rubidium fluoride in R3m, No. 160 | r2SCAN+rVV10 | density: 3.99 g/cm³ | formation energy ΔE_cp relative to the most competing phases: 18 meV/atom | cohesive energy: 3.76 eV/atom; vs measured: RbF (NaCl structure, Fm-3m): cohesive energy 3.8 eV per atom; RbF (rock salt, Fm-3m): density 3.843 g/cm³ (300 K, X-ray density)
Mg4K4Sb3P in I4mm, No. 107 | DFT (PBEsol) | density: 3.019 g/cm³ | average nearest-neighbor distance: 3.006 Å | unit-cell parameter a: 6.647 Å | cell length c: 16.18 Å | mean nearest-neighbour (NN) distance of antimony for a coordination number of 4: 2.907 Å | mean nearest-neighbour (NN) distance of phosphorus for a coordination number of 4: 2.646 Å
Ti4Cs4Ge3O16 in R3m, No. 160 | r2SCAN+rVV10 | density: 4.05 g/cm³ | formation energy ΔE_cp relative to the most competing phases: 5 meV/atom | cohesive energy: 5.61 eV/atom
PtRbP in P6_3/mmc, No. 194 | r2SCAN+rVV10 | density: 6.89 g/cm³ | formation energy ΔE_cp relative to the most competing phases: 132 meV/atom | cohesive energy: 4.06 eV/atom | total density of states (TDOS) at E_F: 0.73 per eV per atom
K6BeMoO4F6 in R3m | r2SCAN meta-GGA | density: 2.80 g/cm³ | formation energy ΔE_cp relative to the most competing phases: 32 meV/atom | cohesive energy: 4.53 eV/atom
Co3BO6 in P2_1, No. 4, spin-unpolarized | r2SCAN+U | density: 5.76 g/cm³
AlTlSi2Te6 in P1, No. 1 | r2SCAN+rVV10 | density: 5.27 g/cm³ | formation energy ΔE_cp relative to the most competing phases: 10 meV/atom | cohesive energy: 3.33 eV/atom
iron dinitride in Pnnm, No. 58 | r2SCAN meta-GGA | density: 5.77 g/cm³ | formation energy ΔE_cp relative to the most competing phases: 269 meV/atom | cohesive energy: 4.58 eV/atom | total density of states (TDOS) at E_F: 0.22 per eV per atom
Cs5CoO4 in I-4 | DFT (PBE) | density: 3.53 g/cm³ | cohesive energy: 3.19 eV/atom | total density of states (TDOS) at E_F: 0.70 per eV per atom
CsNdNb2O7 in P4/mmm | r2SCAN meta-GGA | density: 5.58 g/cm³ | formation energy ΔE_cp relative to the most competing phases: 41 meV/atom
Na2PdCl5 in P-1 | r2SCAN meta-GGA | density: 2.78 g/cm³ | formation energy ΔE_cp relative to the most competing phases: 26 meV/atom | cohesive energy: 2.93 eV/atom
stibnite-type BiSbSe3 | r2SCAN+D4 | density: 6.67 g/cm³ | formation energy ΔE_cp relative to the most competing phases: 6 meV/atom